Simulation summary

Task: estimate the MACE-MPA-0 (machine-learned potential) result for Al3Sn (Pm-3n).
Answer: unit-cell volume 159.9 Å³ and number of atoms in the cell 8

Q: What does r²SCAN give for CdCr2S4 thiospinel?
A: The unit-cell volume (Z = 8) is 1088 Å³.

Q: What does r²SCAN+D3(BJ) give for AlIn3Br12 (C2, no. 5)?
A: The unit-cell volume is 969.5 Å³, the number of formula units Z is 2 and the volume per atom is 30.30 Å³.

Q: What does r²SCAN give for OsN2F4 (C2/m, no. 12)?
A: The unit-cell volume (28 atoms) is 456.7 Å³ and the volume per atom is 16.31 Å³.

Task: estimate the SevenNet-l3i5 (machine-learned potential) result for In5Sb4Bi (R3m, no. 160).
Answer: unit-cell volume (hexagonal axes) 1122 Å³ and number of atoms in the cell 30

Task: estimate the PET-MAD-S 1.6 (machine-learned potential) result for FrLi3S2 (P-3m1) (remark: doubtful: it relaxed to a cell whose proportions differ from the given one's by over 8%).
Answer: unit-cell volume (Z = 1) 200.5 Å³ and volume per atom 33.42 Å³

Task: estimate the r²SCAN+rVV10 result for SnSbTe3 (P21/m, no. 11).
Answer: unit-cell volume 323.6 Å³ and number of atoms in the cell 10

Task: estimate the r²SCAN+rVV10 result for Y4Bi3S (R-3m, no. 166).
Answer: unit-cell volume (hexagonal axes, Z = 3) 681.1 Å³

Q: What does PBEsol give for TiTaGeSi3 (C222, no. 21)?
A: The unit-cell volume (Z = 4) is 346.3 Å³.

Q: What does r²SCAN give for La2Pd2Al (P4/mbm, no. 127)?
A: The unit-cell volume is 238.6 Å³ and the number of formula units Z is 2.

Task: estimate the MS2 result for Ba2B10O17 (P-1) (remark: it relaxed far from the starting structure).
Answer: unit-cell volume 628.1 Å³ and number of atoms in the cell 58

Task: estimate the MACE-MPA-0+D3(BJ) (machine-learned potential) result for WMoSSe3 (P3m1).
Answer: unit-cell volume 236.5 Å³ and number of atoms in the cell 12